DFT results

r2SCAN meta-GGA predicts that Y(CN2)F (space group Cmcm) has a vibrational free energy (50 K) of 95 meV/atom, a vibrational free energy (100 K) of 94 meV/atom, a vibrational free energy (200 K) of 86 meV/atom, a vibrational free energy (298 K) of 71 meV/atom, a vibrational free energy (600 K) of -8 meV/atom and a vibrational free energy (1000 K) of -163 meV/atom. r2SCAN+U+rVV10 gives Rb2LiCrI6 (space group C2/m, monoclinic) a vibrational free energy (50 K) of 15 meV/atom, a vibrational free energy (100 K) of 5 meV/atom, a vibrational free energy (200 K) of -31 meV/atom, a vibrational free energy (298 K) of -78 meV/atom, a vibrational free energy (600 K) of -266 meV/atom and a vibrational free energy (1000 K) of -576 meV/atom. r2SCAN+rVV10 predicts that LiBrO4·3H2O (space group P6_3mc, hexagonal) has a vibrational free energy (50 K) of 168 meV/atom, a vibrational free energy (100 K) of 167 meV/atom, a vibrational free energy (200 K) of 159 meV/atom, a vibrational free energy (298 K) of 146 meV/atom, a vibrational free energy (600 K) of 76 meV/atom and a vibrational free energy (1000 K) of -61 meV/atom. r2SCAN meta-GGA gives LiHSeO3 (space group P2_12_12_1, orthorhombic) a vibrational free energy (50 K) of 109 meV/atom, a vibrational free energy (100 K) of 107 meV/atom, a vibrational free energy (200 K) of 97 meV/atom, a vibrational free energy (298 K) of 81 meV/atom and a vibrational free energy (1000 K) of -154 meV/atom. r2SCAN meta-GGA predicts that VPd3 (space group Pm-3m) has a vibrational free energy (50 K) of 27 meV/atom, a vibrational free energy (100 K) of 24 meV/atom, a vibrational free energy (200 K) of 4 meV/atom, a vibrational free energy (298 K) of -27 meV/atom, a vibrational free energy (600 K) of -166 meV/atom and a vibrational free energy (1000 K) of -410 meV/atom. r2SCAN meta-GGA gives Sr3CoN3 (space group P6_3/m, hexagonal) a vibrational free energy (50 K) of 48 meV/atom, a vibrational free energy (100 K) of 46 meV/atom, a vibrational free energy (200 K) of 32 meV/atom, a vibrational free energy (298 K) of 8 meV/atom, a vibrational free energy (600 K) of -102 meV/atom and a vibrational free energy (1000 K) of -306 meV/atom. r2SCAN+rVV10 gives TcO3F (space group P2_1/c, monoclinic) a vibrational free energy (50 K) of 75 meV/atom, a vibrational free energy (100 K) of 73 meV/atom, a vibrational free energy (200 K) of 62 meV/atom, a vibrational free energy (298 K) of 44 meV/atom, a vibrational free energy (600 K) of -46 meV/atom and a vibrational free energy (1000 K) of -218 meV/atom. r2SCAN+rVV10 predicts that Hg3ZrSe2Cl6 (space group P2_1/c, monoclinic) has a vibrational free energy (50 K) of 24 meV/atom, a vibrational free energy (100 K) of 16 meV/atom, a vibrational free energy (200 K) of -11 meV/atom, a vibrational free energy (298 K) of -49 meV/atom, a vibrational free energy (600 K) of -211 meV/atom and a vibrational free energy (1000 K) of -485 meV/atom. r2SCAN meta-GGA gives Mg2MnCr3S8 (space group R-3m, rhombohedral) a vibrational free energy (50 K) of 45 meV/atom, a vibrational free energy (100 K) of 43 meV/atom, a vibrational free energy (200 K) of 32 meV/atom, a vibrational free energy (298 K) of 10 meV/atom, a vibrational free energy (600 K) of -95 meV/atom and a vibrational free energy (1000 K) of -293 meV/atom. r2SCAN+rVV10 predicts that BaTe3 (space group P-421m) has a vibrational free energy (50 K) of 14 meV/atom, a vibrational free energy (100 K) of 4 meV/atom, a vibrational free energy (200 K) of -30 meV/atom, a vibrational free energy (298 K) of -76 meV/atom, a vibrational free energy (600 K) of -263 meV/atom and a vibrational free energy (1000 K) of -570 meV/atom. r2SCAN+U predicts that NiMoF6 (space group R-3, rhombohedral) has a vibrational free energy (50 K) of 53 meV/atom, a vibrational free energy (100 K) of 51 meV/atom, a vibrational free energy (200 K) of 40 meV/atom, a vibrational free energy (298 K) of 19 meV/atom, a vibrational free energy (600 K) of -81 meV/atom and a vibrational free energy (1000 K) of -272 meV/atom. r2SCAN+rVV10 gives BiSe2 (space group C2/m, monoclinic) a vibrational free energy (50 K) of 19 meV/atom, a vibrational free energy (100 K) of 11 meV/atom, a vibrational free energy (200 K) of -18 meV/atom, a vibrational free energy (298 K) of -59 meV/atom, a vibrational free energy (600 K) of -230 meV/atom and a vibrational free energy (1000 K) of -516 meV/atom. r2SCAN+U predicts that BiFeO3 (space group C2/c, monoclinic) has a vibrational free energy (50 K) of 55 meV/atom, a vibrational free energy (100 K) of 52 meV/atom, a vibrational free energy (200 K) of 40 meV/atom, a vibrational free energy (298 K) of 19 meV/atom, a vibrational free energy (600 K) of -82 meV/atom and a vibrational free energy (1000 K) of -273 meV/atom. r2SCAN meta-GGA gives FeGe (space group C2/m, monoclinic) a vibrational free energy (50 K) of 33 meV/atom, a vibrational free energy (100 K) of 30 meV/atom, a vibrational free energy (200 K) of 14 meV/atom, a vibrational free energy (298 K) of -14 meV/atom, a vibrational free energy (600 K) of -141 meV/atom and a vibrational free energy (1000 K) of -368 meV/atom. r2SCAN meta-GGA predicts that PbBiO(PO4) (space group P-1) has a vibrational free energy (50 K) of 69 meV/atom, a vibrational free energy (100 K) of 66 meV/atom, a vibrational free energy (200 K) of 51 meV/atom, a vibrational free energy (298 K) of 29 meV/atom, a vibrational free energy (600 K) of -74 meV/atom and a vibrational free energy (1000 K) of -265 meV/atom. r2SCAN meta-GGA gives SrFe4Sb12 (space group Im-3) a vibrational free energy (50 K) of 26 meV/atom, a vibrational free energy (100 K) of 22 meV/atom, a vibrational free energy (200 K) of 0.0 meV/atom, a vibrational free energy (298 K) of -33 meV/atom, a vibrational free energy (600 K) of -177 meV/atom and a vibrational free energy (1000 K) of -429 meV/atom. r2SCAN+U predicts that tavorite-type LiCo(SO4)F has a vibrational free energy (50 K) of 84 meV/atom, a vibrational free energy (100 K) of 83 meV/atom, a vibrational free energy (200 K) of 75 meV/atom, a vibrational free energy (298 K) of 60 meV/atom, a vibrational free energy (600 K) of -19 meV/atom and a vibrational free energy (1000 K) of -175 meV/atom.